First-principles data

orthorhombic IrRh2Mg in No. 44 by DFT (r2SCAN) → ΔE_hull 7 meV atom⁻¹, atomization energy per atom 5.20 eV atom⁻¹, N(EF) 0.56 per eV per atom, γ_band 5.28 mJ/(mol K²), ρ 12.34 g/cm3, heat of formation with spin-orbit effects included -0.271 eV atom⁻¹
trigonal ordered Sr0.5Ca0.5CuZn in No. 164 by DFT (r2SCAN) → ΔE_hull 35 meV atom⁻¹, atomization energy per atom 2.60 eV atom⁻¹, N(EF) 0.51 per eV per atom, γ_band 3.60 mJ/(mol K²), ρ 4.85 g/cm3
Ce4Pd12Sn25 in Im-3 by DFT (r2SCAN) → ΔE_hull 10 meV atom⁻¹, atomization energy per atom 4.07 eV atom⁻¹, N(EF) 0.34 per eV per atom, γ_band 33.2 mJ/(mol K²), ρ 8.42 g/cm3
rhombohedral Hf5Sc3As8 in No. 166 by DFT (r2SCAN) → ΔE_hull 27 meV atom⁻¹, atomization energy per atom 5.48 eV atom⁻¹, N(EF) 0.40 per eV per atom, γ_band 14.9 mJ/(mol K²), ρ 8.48 g/cm3, heat of formation with spin-orbit effects included -1.297 eV atom⁻¹
tetragonal AlRu5Ge4 in No. 123 by DFT (r2SCAN) → ΔE_hull 24 meV atom⁻¹, atomization energy per atom 5.40 eV atom⁻¹, N(EF) 0.19 per eV per atom, γ_band 4.6 mJ/(mol K²), ρ 10.12 g/cm3
rhombohedral HfScPTe in No. 160 by DFT (r2SCAN) → ΔE_hull 100 meV atom⁻¹, atomization energy per atom 5.34 eV atom⁻¹, N(EF) 0.13 per eV per atom, γ_band 1.24 mJ/(mol K²), ρ 7.44 g/cm3, heat of formation with spin-orbit effects included -1.327 eV atom⁻¹
monoclinic Pu2Tl3RbSe6 in No. 12 by r2SCAN+rVV10 → ΔE_hull 53 meV atom⁻¹, atomization energy per atom 3.78 eV atom⁻¹, N(EF) 0.28 per eV per atom, γ_band 7.8 mJ/(mol K²), ρ 7.54 g/cm3, heat of formation with spin-orbit effects included -1.118 eV atom⁻¹
LaMnIn4 in Pmma by DFT (r2SCAN) → ΔE_hull 75 meV atom⁻¹, atomization energy per atom 3.13 eV atom⁻¹, N(EF) 0.33 per eV per atom, γ_band 4.68 mJ/(mol K²), ρ 7.38 g/cm3
tetragonal AgYAs2 in No. 139 by DFT (r2SCAN) → ΔE_hull 65 meV atom⁻¹, atomization energy per atom 4.03 eV atom⁻¹, N(EF) 0.20 per eV per atom, γ_band 1.84 mJ/(mol K²), ρ 7.00 g/cm3
monoclinic NbCo2Te3 in No. 11 by r2SCAN+rVV10 → ΔE_hull 62 meV atom⁻¹, atomization energy per atom 4.33 eV atom⁻¹, N(EF) 0.27 per eV per atom, γ_band 3.84 mJ/(mol K²), ρ 7.14 g/cm3, heat of formation with spin-orbit effects included -0.280 eV atom⁻¹
trigonal Ga2MgSc3 in No. 164 by DFT (r2SCAN) → ΔE_hull 64 meV atom⁻¹, atomization energy per atom 3.72 eV atom⁻¹, N(EF) 0.57 per eV per atom, γ_band 8.10 mJ/(mol K²), ρ 4.20 g/cm3
monoclinic In2PtBa2 in No. 12 by DFT (r2SCAN) → ΔE_hull 54 meV atom⁻¹, atomization energy per atom 3.61 eV atom⁻¹, N(EF) 0.70 per eV per atom, γ_band 8.20 mJ/(mol K²), ρ 7.06 g/cm3, heat of formation with spin-orbit effects included -0.682 eV atom⁻¹
tetragonal CoRb2I5 in No. 107 by r2SCAN+U+rVV10 → ΔE_hull 103 meV atom⁻¹, N(EF) 0.09 per eV per atom, γ_band 1.76 mJ/(mol K²), ρ 4.28 g/cm3, heat of formation with spin-orbit effects included -0.882 eV atom⁻¹
NiAs-type TiSb by DFT (r2SCAN) → ΔE_hull 0.0 meV atom⁻¹, atomization energy per atom 4.18 eV atom⁻¹, N(EF) 0.77 per eV per atom, γ_band 3.64 mJ/(mol K²), ρ 6.39 g/cm3, heat of formation with spin-orbit effects included -0.567 eV atom⁻¹ [measured: formation enthalpy -140.6 kJ/mol (combustion calorimetry)]
orthorhombic Al4PdRuY2 in No. 38 by DFT (r2SCAN) → ΔE_hull 56 meV atom⁻¹, atomization energy per atom 4.86 eV atom⁻¹, N(EF) 0.59 per eV per atom, γ_band 11.20 mJ/(mol K²), ρ 5.38 g/cm3
tetragonal AgPd3Zr6Hf2 in No. 123 by DFT (r2SCAN) → ΔE_hull 0.0 meV atom⁻¹, atomization energy per atom 5.57 eV atom⁻¹, N(EF) 0.58 per eV per atom, γ_band 16.3 mJ/(mol K²), ρ 9.14 g/cm3, heat of formation with spin-orbit effects included -0.404 eV atom⁻¹
C14 Laves phase Tc2Er by DFT (r2SCAN) → ΔE_hull 0.0 meV atom⁻¹, N(EF) 1.12 per eV per atom, γ_band 7.89 mJ/(mol K²), ρ 11.21 g/cm3
YNi2Ge2 in P4/nmm by DFT (r2SCAN) → ΔE_hull 6 meV atom⁻¹, atomization energy per atom 4.95 eV atom⁻¹, N(EF) 0.53 per eV per atom, γ_band 6.25 mJ/(mol K²), ρ 7.42 g/cm3
orthorhombic Ru5CrNb6 in No. 65 by DFT (r2SCAN) → ΔE_hull 66 meV atom⁻¹, atomization energy per atom 6.34 eV atom⁻¹, N(EF) 1.02 per eV per atom, γ_band 28.9 mJ/(mol K²), ρ 9.91 g/cm3
orthorhombic AlZnFe2 in No. 65 by DFT (r2SCAN) → ΔE_hull 49 meV atom⁻¹, atomization energy per atom 3.72 eV atom⁻¹, N(EF) 0.49 per eV per atom, γ_band 4.56 mJ/(mol K²), ρ 6.69 g/cm3
tetragonal BiMgBaSb in No. 139 by r2SCAN+rVV10 → ΔE_hull 85 meV atom⁻¹, atomization energy per atom 3.17 eV atom⁻¹, N(EF) 0.18 per eV per atom, γ_band 1.64 mJ/(mol K²), ρ 6.21 g/cm3, heat of formation with spin-orbit effects included -0.814 eV atom⁻¹
rhombohedral GaAg6 in No. 148 by DFT (r2SCAN) → ΔE_hull 32 meV atom⁻¹, atomization energy per atom 2.84 eV atom⁻¹, N(EF) 0.28 per eV per atom, γ_band 4.62 mJ/(mol K²), ρ 9.89 g/cm3
Au8In2Al3 in Cmmm by DFT (r2SCAN) → ΔE_hull 71 meV atom⁻¹, atomization energy per atom 3.54 eV atom⁻¹, N(EF) 0.30 per eV per atom, γ_band 9.2 mJ/(mol K²), ρ 12.43 g/cm3, heat of formation with spin-orbit effects included -0.248 eV atom⁻¹
TiMnIr2 in Fm-3m by DFT (r2SCAN) → ΔE_hull 0.0 meV atom⁻¹, atomization energy per atom 6.32 eV atom⁻¹, N(EF) 0.12 per eV per atom, γ_band 1.12 mJ/(mol K²), ρ 13.97 g/cm3, heat of formation with spin-orbit effects included -0.763 eV atom⁻¹